Calculated properties

Formula	Space group	System	Theory	Remark	Result
cubic TiN(100)/fcc Cu(111) interface	-	-	r²SCAN+rVV10	-	work of separation 1.82 J/m²; minimum interfacial distance 2.11 Å; contact potential across the interface -2.09 eV
Bi<sub>3</sub>InS<sub>6</sub> (bismuth indium sulfide)	R3m, rhombohedral	valence-band holes	r²SCAN + spin-orbit coupling	The undoped crystal's own electrons and holes change the coefficient by 10 μV/K or more up to 10¹⁸ per cm³ at 600 K and up to 10¹⁹ at 900 K, and the second set's often at heavier doping and lower temperature too. Those values, of which some even have their sign reversed, hang on the gap, and on giving electrons and holes the same relaxation time. r2SCAN usually makes a gap too narrow. HSE06 gives these bands a gap of 0.81 eV	absolute Seebeck coefficient S(T = 300 K) at doping level N = 1e+18 cm⁻³ 469 μV K⁻¹; absolute Seebeck coefficient S(T = 300 K) at doping level N = 1e+19 cm⁻³ 274 μV K⁻¹; absolute Seebeck coefficient S(T = 300 K) at doping level N = 1e+20 cm⁻³ 100 μV K⁻¹; absolute Seebeck coefficient S(T = 300 K) at doping level N = 1e+21 cm⁻³ 72 μV K⁻¹
BaSrY<sub>4</sub>O<sub>8</sub> (barium strontium yttrium oxide)	Pmc2<sub>1</sub>, orthorhombic	-	r2SCAN meta-GGA	signs depend on the cell's orientation	electro-optical coefficient r33 0.59 pm/V; electro-optical coefficient r23 -0.33 pm/V; electro-optical coefficient r13 0.11 pm/V; electro-optical coefficient r51 0.07 pm/V; electro-optical coefficient r42 -0.02 pm/V
Cs<sub>3</sub>PdAu<sub>2</sub>Br<sub>9</sub> (cesium palladium gold bromide)	P-3m1, trigonal	-	r²SCAN+rVV10	-	average volume per atom 30.1 Å3/atom
SrMgGe	Pnma	-	r2SCAN meta-GGA	-	effective mass of holes in the a direction 0.38 m₀; hole effective mass along the b axis 0.43 m₀; c-axis hole mass m<sub>h</sub>,c 0.52 m₀
Re<sub>2</sub>Os<sub>4</sub>Ir intermetallic	P6<sub>3</sub>/mmc, hexagonal	-	r2SCAN meta-GGA	-	computed band gap E<sub>g</sub> 0.00 eV
AcHg<sub>2</sub>F<sub>8</sub> (actinium mercury fluoride)	I422, tetragonal	-	HSE06 hybrid DFT	-	computed band gap in one spin channel 4.90 eV
Sc<sub>5</sub>CuZn<sub>4</sub> intermetallic	P4/mmm, tetragonal	-	DFT (PBEsol)	-	C<sub>33</sub> 119.0 GPa; C<sub>44</sub> 67.86 GPa; Poisson's ratio (Hill) 0.272; longitudinal acoustic velocity (polycrystalline average) 5.361 km s⁻¹; speed of sound (shear waves, polycrystal) 3.000 km s⁻¹; Θ<sub>D</sub> (elastic) 381.6 K
AuSn<sub>3</sub>P<sub>2</sub> (gold tin phosphide)	I4/mmm, tetragonal	-	r2SCAN meta-GGA	-	interband contribution to ε<sub>2</sub> at 3 eV 14; interband contribution to ε<sub>2</sub> at 5 eV 4.3
Sn<sub>4</sub>SbAs<sub>5</sub>	I4/mmm, tetragonal	-	r2SCAN meta-GGA	-	perceptual lightness L* 91; CIELAB red-green coordinate a* 0.00; CIELAB b* 0.00; chroma in the CIE L*a*b* colour space 0.00
α-quartz GeO2	P3121	F on O's site next to Si on Ge's site	HSE06 hybrid DFT	-	binding energy (Fermi level at the host's own trapped hole's level, positive means attraction) 0.08 eV; binding energy (Fermi energy at mid-gap, positive means attraction) 0.08 eV; binding energy (neutral pair from neutral constituents, positive means attraction) 0.14 eV
BaCu<sub>2</sub>Si (barium copper silicide)	Pmmn, orthorhombic	(100) facet, 4.2 Å thick	DFT (PBEsol)	-	E<sub>vac</sub> − E<sub>F</sub> 3.13 eV
Rb<sub>2</sub>LiRuH<sub>6</sub> (rubidium lithium ruthenium hydride)	P-3m1, trigonal	-	r2SCAN meta-GGA	-	ρ 3.04 g cm⁻³; energy relative to competing phases 65 meV per atom; cohesive energy E<sub>c</sub> 2.63 eV per atom
Cu<sub>2</sub>MgSiTeSe<sub>3</sub>	Cm, monoclinic	-	Boltzmann equation in r²SCAN	-	r2SCAN coherence fraction κ<sub>C</sub>/(κ<sub>P</sub> + κ<sub>C</sub>) at 300 K 2.31 %; max/min LTC anisotropy at 300 K (DFT-r2SCAN + BTE) 1.17; smallest principal value of the lattice thermal conductivity tensor at 300 K from the Boltzmann transport equation with r²SCAN 4.08 W/mK; mean relative phonon linewidth at 300 K (r2SCAN) 2.2 %; orientation-averaged phonon thermal conductivity at 300 K from r²SCAN Boltzmann transport calculations 4.37 W/mK
LaRhPN	P4/nmm, tetragonal	-	r2SCAN meta-GGA	-	perceptual lightness L* 60; CIELAB red-green coordinate a* 3; CIELAB b* -5; chroma in the CIE L*a*b* colour space 6
C<sub>7</sub>H<sub>3</sub>Cl<sub>2</sub>NO	P-1, triclinic	-	r²SCAN+rVV10	-	electron density-of-states effective mass 3.8 m₀; effective conduction band density of states (300 K) 1.9e+20 cm⁻³; spacing of the two lowest CBs 0.03 eV; effective mass of holes 8.5 m₀; m*<sub>DOS</sub>,h 7.9 m₀; N<sub>v</sub> at 300 K 5.6e+20 cm⁻³
Cs<sub>2</sub>HgBrCl<sub>3</sub>	Immm, orthorhombic	-	r²SCAN+rVV10	-	enthalpy of formation -1.65 eV per atom
MnAlCm<sub>3</sub>S<sub>7</sub>	P6<sub>3</sub>, hexagonal	-	r2SCAN meta-GGA	-	computed lowest direct bandgap 1.87 eV
FePS	P2<sub>1</sub>/c, monoclinic	-	r2SCAN meta-GGA	-	bulk modulus B 170 GPa
Ca<sub>5</sub>Ag<sub>4</sub>Ga intermetallic	P4/mmm, tetragonal	-	r2SCAN meta-GGA	-	DOS at E<sub>F</sub> 0.62 per eV per atom
PrSeF	P4/nmm	-	mBEEF	-	net magnetization 0.67 Bohr magnetons per atom
Pd<sub>4</sub>Cu<sub>3</sub>Sn<sub>2</sub> intermetallic	C2/m, monoclinic	-	DFT (PBEsol)	-	average volume per atom 14.7 Å3/atom
Sr<sub>6</sub>NiGa intermetallic	Amm2, orthorhombic	-	r2SCAN meta-GGA	-	mean atoms-in-molecules (AIM) basin volume for Sr 44.8 Å^3; mean atoms-in-molecules (AIM) basin volume for Ni 34.6 Å^3; mean atoms-in-molecules (AIM) basin volume for Ga 40.4 Å^3
GeTe2	P41212	-	r²SCAN-L	-	average volume per atom 34.8 Å3/atom